Ac1 La1 P2 Pd2 (space group No. 164) by DFT (r2SCAN) => energy above hull 1 meV/atom, cohesive energy 5.15 eV/atom, states at Fermi level 0.14 per eV per atom, unenhanced Sommerfeld coefficient 1.92 mJ/(mol K²), density 8.08 g/cm³, formation energy with spin-orbit coupling -1.411 eV/atom
Co2Pt3 (space group Fmmm) by PBEsol+DMFT => electronic heat capacity coefficient γ 95.90 mJ/(mol K²)
LaNi2Ga3 (space group P6/mmm) by DFT (r2SCAN) => energy above hull 44 meV/atom, cohesive energy 4.19 eV/atom, states at Fermi level 0.54 per eV per atom, unenhanced Sommerfeld coefficient 7.68 mJ/(mol K²), density 7.83 g/cm³
Ge1 Ir1 La1 (space group No. 198) by DFT (r2SCAN) => energy above hull 0.0 meV/atom, cohesive energy 5.92 eV/atom, states at Fermi level 0.28 per eV per atom, unenhanced Sommerfeld coefficient 1.95 mJ/(mol K²), density 9.73 g/cm³, formation energy with spin-orbit coupling -0.931 eV/atom
C3 N1 Si28 (space group No. 217), element: N by r2SCAN, harmonic, at constant volume => harmonic heat capacity at 298 K by r2SCAN 608 J/(mol K)
Ba1 Mg1 O7 Si2 Sr1 (space group No. 4) by DFT (r2SCAN) => vibrational entropy (50 K) 18 J/(mol K), vibrational entropy (100 K) 64 J/(mol K), vibrational entropy (200 K) 154 J/(mol K), vibrational entropy (298 K) 229 J/(mol K), vibrational entropy (600 K) 398 J/(mol K), vibrational entropy (1000 K) 540 J/(mol K)
CdSeO4 (space group Pmn21) by DFT (r2SCAN) => isochoric heat capacity (50 K) 29.4 J/(mol K), isochoric heat capacity (100 K) 58.8 J/(mol K), isochoric heat capacity (200 K) 93.0 J/(mol K), isochoric heat capacity (298 K) 111.6 J/(mol K), isochoric heat capacity (600 K) 136.2 J/(mol K), isochoric heat capacity (1000 K) 144.0 J/(mol K)
Co2 Ge1 (space group No. 189) by PBEsol+DMFT => electronic heat capacity coefficient γ 27.477 mJ/(mol K²)
Ag₃In in which Cu and Sn respectively replace 3 of 15 Ag and 1 of 5 In atoms by DFT (r2SCAN) => volume change on forming from the elements -6.06 %, heat of formation 0.00162 eV/atom, energy above competing phases 0.044 eV/atom
Al3 Pt1 Ru2 (space group No. 65), pressurized to 4.5 GPa by PBEsol+DMFT => electronic heat capacity coefficient γ 3.138 mJ/(mol K²)
Ir (space group No. 166) by DFT (r2SCAN) => lowest optical phonon at the zone centre (negative if imaginary) 100.1 cm⁻¹, mean linear thermal expansion coefficient at 300 K 6.682 10⁻⁶/K, thermal expansion coefficient across the c axis at 300 K 6.457 10⁻⁶/K, thermal expansion coefficient along the c axis at 300 K 7.133 10⁻⁶/K, mean Grüneisen parameter at 300 K 2.635, heat capacity at constant pressure at 300 K 25.11 J/(mol K) [measured: Ir (Fm-3m): linear thermal expansion coefficient = 6.84 10⁻⁶/K (293 K), linear thermal expansion coefficient = 6.8 10⁻⁶/K (293 K), linear thermal expansion coefficient = 6.5 10⁻⁶/K (273 to 373 K), Grüneisen parameter = 1.97, heat capacity = 25.7 J/(mol K) (273 to 373 K)]
Ag1 Al3 Co3 Ir1 (space group No. 99) by PBEsol+DMFT => electronic heat capacity coefficient γ 126.48 mJ/(mol K²)
Bi2ZnFeO6 (space group R3) by r2SCAN+U => isochoric heat capacity (50 K) 44 J/(mol K), isochoric heat capacity (100 K) 102 J/(mol K), isochoric heat capacity (200 K) 178 J/(mol K), isochoric heat capacity (298 K) 210 J/(mol K), isochoric heat capacity (600 K) 238 J/(mol K), isochoric heat capacity (1000 K) 245 J/(mol K)
Fe1 Ni1 Y5 (space group No. 9), double counting: fixed, bands: pbesol, kelvin: 600 by PBEsol+DMFT at 600 K with a fixed double counting => magnetic ions' share of the states at the poorer edge of the gap by DMFT, taken as 0 if there is no gap or a wide band sets it 0.00 %, electronic heat capacity coefficient by DMFT 24.5 mJ/(mol K²)
BaVNiP2 (space group I-4m2), +1% biaxial strain in the (001) plane by PBEsol+DMFT => electronic heat capacity coefficient γ 27.385 mJ/(mol K²)
Fe1 Ga2 Hg1 Sr1 (space group No. 123) by PBEsol+DMFT (remark: not the ground state) => electronic heat capacity coefficient γ 9.545 mJ/(mol K²)
As2 Mg1 Ni2 (space group No. 12) by DFT (r2SCAN) => energy above hull 121 meV/atom, cohesive energy 3.69 eV/atom, states at Fermi level 0.42 per eV per atom, unenhanced Sommerfeld coefficient 5.00 mJ/(mol K²), density 6.30 g/cm³
Co2 La1 P1 Si1 (space group No. 107) by PBEsol+DMFT => electronic heat capacity coefficient γ 28.635 mJ/(mol K²)
Se4 Sn1 Sr3 (space group No. 25) by r2SCAN+rVV10 => isochoric heat capacity (50 K) 93.6 J/(mol K), isochoric heat capacity (100 K) 159.2 J/(mol K), isochoric heat capacity (200 K) 188.0 J/(mol K), isochoric heat capacity (298 K) 194.4 J/(mol K), isochoric heat capacity (600 K) 198.4 J/(mol K), isochoric heat capacity (1000 K) 199.2 J/(mol K)
Mg1 O8 Zn7 (space group No. 8) by DFT (r2SCAN) => volume at 300 K 11.91 Å³/atom, density at 300 K 5.32 g/cm³, static bulk modulus 146 GPa, bulk modulus at 0 K 143 GPa, bulk modulus at 300 K 142 GPa, heat capacity at constant pressure at 300 K 318 J/(mol K)
La2ScPt4Si3 (space group P-4m2) by DFT (r2SCAN) => energy above hull 66 meV/atom, cohesive energy 6.05 eV/atom, states at Fermi level 0.73 per eV per atom, unenhanced Sommerfeld coefficient 17.2 mJ/(mol K²), density 10.26 g/cm³, formation energy with spin-orbit coupling -1.179 eV/atom
O4 Sr1 Y2 (space group No. 227) by DFT (r2SCAN) => isochoric heat capacity (50 K) 22.4 J/(mol K), isochoric heat capacity (100 K) 63.0 J/(mol K), isochoric heat capacity (200 K) 120.4 J/(mol K), isochoric heat capacity (298 K) 144.9 J/(mol K), isochoric heat capacity (600 K) 165.9 J/(mol K), isochoric heat capacity (1000 K) 171.5 J/(mol K)
Cu2 Mg1 Pt1 (space group No. 123) by DFT (r2SCAN) => energy above hull 60 meV/atom, cohesive energy 4.19 eV/atom, states at Fermi level 0.20 per eV per atom, unenhanced Sommerfeld coefficient 1.84 mJ/(mol K²), density 10.62 g/cm³, formation energy with spin-orbit coupling -0.379 eV/atom
C1 N2 Ti1 W2 (space group No. 8) by PBEsol+DMFT => electronic heat capacity coefficient γ 1.098 mJ/(mol K²)
SrCaPd2As2 (space group P-3m1) by DFT (r2SCAN) => energy above hull 6 meV/atom, cohesive energy 4.03 eV/atom, states at Fermi level 0.68 per eV per atom, unenhanced Sommerfeld coefficient 9.60 mJ/(mol K²), density 6.02 g/cm³
Hg7 Rb2 (space group No. 164) by DFT (r2SCAN) => energy above hull 0.0 meV/atom, cohesive energy 0.77 eV/atom, states at Fermi level 0.32 per eV per atom, unenhanced Sommerfeld coefficient 6.75 mJ/(mol K²), density 9.26 g/cm³, formation energy with spin-orbit coupling -0.247 eV/atom
As1 Au14 Pd1 (space group No. 38) by DFT (r2SCAN) => energy above hull 74 meV/atom, cohesive energy 3.40 eV/atom, states at Fermi level 0.35 per eV per atom, unenhanced Sommerfeld coefficient 13.1 mJ/(mol K²), density 17.48 g/cm³, formation energy with spin-orbit coupling 0.030 eV/atom
Ag4 Pd1 Sr1 (space group No. 187) by DFT (r2SCAN) => energy above hull 0.0 meV/atom, cohesive energy 3.17 eV/atom, states at Fermi level 0.29 per eV per atom, unenhanced Sommerfeld coefficient 4.08 mJ/(mol K²), density 8.32 g/cm³
K11 Mn4 O16 (space group No. 121) by r2SCAN+U => energy above hull 8 meV/atom, states at Fermi level 0.33 per eV per atom, unenhanced Sommerfeld coefficient 24.2 mJ/(mol K²), density 2.80 g/cm³
NO2F (space group Cmcm), temperature: 77 by self-consistent phonons (a learned potential corrected by r2SCAN+rVV10, on DFT's structure as the potential relaxed it when warm) => vibrational entropy at 77 K by SCPH in a potential corrected to r2SCAN 30.0 J/(mol K), temperature from which it is stable by SCPH in a potential corrected to r2SCAN 0.0 K
B2 TiCo (space group Pm-3m), +3% biaxial strain in the (110) plane by PBEsol+DMFT => electronic heat capacity coefficient γ 11.402 mJ/(mol K²)
In1 Pd4 Y5(101) surface (space group No. 123), 6.9 Å thin film by PBEsol+DMFT => electronic heat capacity coefficient γ 16.44 mJ/(mol K²)